{"formula": "orthorhombic Au2PdIn", "sg": "Pmmm, #47", "xc": "GGA-PBEsol", "cell volume V [Å³]": 67.97, "number of formula units Z": 1, "volume per atom [Å³]": 16.99}
{"formula": "Sc4As3P", "sg": "Pm-3m", "xc": "DFT-LDA", "cell volume [Å³]": 150.8, "number of atoms in the cell": 8}